* WAl4 [Cm], Zr substituting for W (11-fold site), 1 in 9: AM05 electronic DOS in a window of about ±0.4 eV centered on the Fermi energy 0.318 states/eV per atom